Calculated properties

When NbHf2VC4 in C2/m is calculated with MACE-MPA-0 (machine-learned potential), the volume of the conventional unit cell is 181.3 Å³, the number of formula units Z is 2 and the volume per atom is 11.33 Å³.
We ran r2SCAN on In4NP2As in P-4m2 and found that its unit-cell volume (Z = 1) is 187.3 Å³.